formula	space group	case	functional	remark	result
AgAu8 (110) surface	I4/mmm, tetragonal	t_film = 18.3 Å	HSE06	doubtful	DOS within ~0.2 eV of EF 0.215 states/eV per atom
CsTi2V3O12	R-3c	-	r2SCAN+U	-	formation enthalpy -2.69 eV/atom
Al2Mo3V3	R32, rhombohedral	-	r2SCAN	-	imaginary dielectric function ε2 (interband only) at 3 eV 24; imaginary dielectric function ε2 (interband only) at 5 eV 12
GaCl	Cmcm, orthorhombic	+1.6% uniaxial deformation along [001]	r2SCAN+D3(BJ)	doubtful: it relaxed to a cell whose proportions differ from the given one's by over 8%; without LO-TO splitting	highest optical phonon frequency at Γ 322 cm^-1
Ru2Si on Si(001), with segregated Mo	-	-	r2SCAN with HSE06 band edges	this method failed its lab check	Schottky barrier height for electrons 0.73 eV; Schottky barrier height for holes 0.39 eV
F-43m InSb(110) on P-4m2 InGaSb2(100) [zincblende (110)]	-	-	r2SCAN+rVV10 with HSE06 band edges	not checked against measurements	VBM of InSb relative to InGaSb2 -0.06 eV; CBM of InSb relative to InGaSb2 -0.08 eV
Rh2In2Sn	P4/mbm	-	MACE-MPA-0 (machine-learned potential)	-	cell volume per atom 19.3 A^3/atom
Zr3Sn2S8	C2/m	-	r2SCAN + SOC	The undoped crystal's own electrons and holes change the coefficient by 10 μV/K or more up to 10¹⁸ per cm³ at 600 K and up to 10¹⁹ at 900 K, and the second set's often at heavier doping and lower temperature too. Those values hang on the gap, and on giving electrons and holes the same relaxation time. r2SCAN usually makes a gap too narrow. HSE06 gives these bands a gap of 1.03 eV	Seebeck coefficient S (undoped, DOS scattering, 600 K) -38 uV/K; Seebeck coefficient S (undoped, DOS scattering, 900 K) 49 uV/K